Calculated properties

WC gives beta′-ZnAg in Pm-3m, No. 221 a unit-cell volume (Z = 1) of 30.31 Å³.